With r²SCAN, we obtain for Li2CaAg2As2 (No. 166) a conventional cell volume (hexagonal axes) of 394.9 Å³ and a number of atoms in the cell of 21.